r2SCAN+rVV10 run on rhombohedral AlYCO (R3̄m) finished: formation energy = -1.84 eV/atom